At the DFT-r2SCAN level, Ti (space group Cmcm) shows an ε2 at 3 eV excluding the intraband (Drude) term of 17 and an ε2 at 5 eV excluding the intraband (Drude) term of 6.6. According to r2SCAN+rVV10, CsRbZn2Sb2 (space group P-3m1, #164) has an energy above the convex hull of 0.0 meV per atom, an E_coh of 2.26 eV per atom, a ρ of 4.79 g/cm³ and a formation enthalpy with spin-orbit coupling of -0.499 eV per atom.